A-type La₂O₃, C_{O} by HSE06 (remark: the host may rearrange around C_O(+6); C_O(+6) may not be converged) -> defect magnetic moment μ in the q = +6 state 0 μ_B